Computed values

* Mo₂S₆Ta (No. 12): r2SCAN+rVV10 calculated Eg 0.00 eV